Simulation summary

* CuWO4 (space group P-1, triclinic), (221) surface plane, top layer half a layer of O, then half a layer of O and CuO, from the bulk band edges: HSE06 surface ionization energy 8.67 eV
* CaCuRhF6 (space group P42nm, tetragonal): r2SCAN distance to the next valence band 0.00 eV
* Pm-3m Pd3Sn(100) on I4/mmm Ba4As2O(001): r2SCAN+rVV10 shortest distance across 2.53 Å, interface dipole 2.59 eV
* TbCd3 (space group P63/mmc, hexagonal): PBEsol with the coupling to phonons Sommerfeld coefficient γ 6.74 mJ/(mol K²)
* CsHSO4 (space group P21/c, monoclinic): r2SCAN elastic constant (C44) 13.3 GPa, elastic constant (C55) 8.2 GPa, elastic constant (C66) 4.7 GPa, elastic constant (C15) -0.3 GPa, elastic constant (C25) 0.8 GPa, elastic constant (C35) 1.7 GPa
* Rb3V2Br9 (space group P63/mmc): r2SCAN+U+rVV10 bulk modulus 17 GPa
* Co2Ge (space group Cmcm): r2SCAN computed band gap 0.00 eV [observed: Co2Ge (hexagonal, P63/mmc): band gap = 0 eV (metallic, no gap)]
* Hf3TiZr8N4 (space group C2/m, monoclinic): r2SCAN density of states within about 0.4 eV of the Fermi level 0.559 states/eV per atom, energy of mixing from HfZr2N and TiZr2N in the Immm structure 6.956 meV/atom
* SrCaSe2 (space group R-3m), at 300 K: r2SCAN+rVV10 lattice thermal conductivity 9.7 W/(m K), isotopically pure lattice thermal conductivity 10 W/(m K), lattice thermal conductivity in 100 nm grains 6.8 W/(m K), lattice thermal diffusivity 6.9 mm²/s, isochoric heat capacity 1.42 MJ/(m³ K), heat capacity weighted anharmonic linewidth percent of frequency 0.78
* NiInGa2 (space group Cmcm, orthorhombic): r2SCAN field gradient Vzz (Ni) -1.52 ×10²¹ V/m², field gradient's asymmetry (Ni) 0.51, quadrupole coupling size (Ni) 5.94 MHz, highest NQR line (Ni) 3.09 MHz, field gradient Vzz (In) -15.9 ×10²¹ V/m², field gradient's asymmetry (In) 0.92
* Cs2UO2Cl4 (space group C2/m): r2SCAN+rVV10 elastic constant (C44) 4.2 GPa, elastic constant (C55) 11.1 GPa, elastic constant (C66) 9.5 GPa, elastic constant (C15) -2.4 GPa, elastic constant (C25) -2.6 GPa, elastic constant (C35) 0.7 GPa
* ZrFeSi (space group Pnma): r2SCAN mean on site force constant (Zr) 199 N/m, mean on site force constant (Fe) 146 N/m, mean on site force constant (Si) 193 N/m
* Y4CPSe2 (space group P2/m, monoclinic): r2SCAN shear modulus 64.7 GPa, Young's modulus 158 GPa, Poisson ratio 0.22, density 5.28 g/cm³, hydrostatic bulk modulus 92.9 GPa, universal anisotropy index 0.29
* SiC(110) (F-43m)/rhombohedral GeTe(11-20): r2SCAN+rVV10 work of separation 2.14 J/m², shortest distance across 2.02 Å, interface dipole 0.67 eV
* Ca2Pt2Ga (space group C2/c, monoclinic): r2SCAN elastic constant (C11) 152 GPa, elastic constant (C12) 58.8 GPa, elastic constant (C13) 69.7 GPa, elastic constant (C22) 117 GPa, elastic constant (C23) 54.2 GPa, elastic constant (C33) 132 GPa
* interface of MgSeTe (37.5% Te) with AlSb (substrate: InAs(110)): HSE06 with spin–orbit coupling hole barrier from the first layer into the second -1.694 eV, computed first layer's gap 2.862 eV, computed second layer's gap 1.362 eV
* Hf5FeSb2 (space group I4/mcm, tetragonal): r2SCAN sizes of spin moments (with spin-orbit coupling, Fe) 2.51 μB, net spin moment (with spin-orbit coupling) 2.50 μB per formula unit
* Ni3InGa2 (space group P6/mmm, hexagonal): r2SCAN colour CIELAB (L*) 82, colour CIELAB (a*) 1, colour CIELAB (b*) 10, colour CIELAB (C*) 10
* PbI2, sheet, -0.5% biaxial strain in its plane: HSE06@PBE ionization potential 6.85 eV
* Ba2CrTaS6 (space group Fm-3m, cubic): HSE06 computed least direct gap 1.26 eV, computed band gap with spin-orbit coupling 1.13 eV
* schafarzikite-type MgSb2O4, oxygen interstitial (O_i), at the allowed chemical potentials that minimize its formation energy: r2SCAN with HSE06 band edges formation energy with Fermi level at valence band top (charge +1) 1.20 eV, formation energy with Fermi level at valence band top (charge 0) 1.97 eV, formation energy with Fermi level at valence band top (charge -1) 4.01 eV, formation energy with Fermi level at valence band top (charge -2) 6.28 eV
* Ru4Ni2Al3Ga3 (space group I4/mmm, tetragonal): vdW-DF (remark: doubtful: it includes the strain energy of another functional's geometry) energy of mixing from Ru2NiAl3 and Ru2NiGa3 in the P4/mmm structure 2.422 meV/atom
* Cu2Al2SeS3 (space group C2, monoclinic), substitutional silicon on the aluminum site (SiAl), at the allowed chemical potentials that minimize its formation energy: r2SCAN with HSE06 band edges formation energy with Fermi level at valence band top (charge +1) -0.41 eV, formation energy with Fermi level at valence band top (charge -1) 3.96 eV, formation energy with Fermi level at valence band top (charge -2) 6.99 eV, formation energy with Fermi level at valence band top (charge -3) 9.96 eV
* Sc8Te4Se3S (space group R-3m, rhombohedral): r2SCAN nearest neighbours (Sc–S) 2.53 Å, nearest neighbours (Sc–Se) 2.69 Å, nearest neighbours (Sc–Te) 2.95 Å